First-principles data

[r²SCAN] tetragonal CeZrPd₄Si₄ [P4/mmm]: max. atomic moment = 0.82 μ_B, saturation magnetization = 0.00 T, abs(P(EF)) = 0.00 %, energy advantage of parallel spin alignment over the best alternative arrangement = -22 meV per magnetic atom